First-principles data

formula; symmetry; theory; shortest interlayer contact distance d_min [angstrom]
Si2Te; Cmcm; r²SCAN+rVV10; 4.03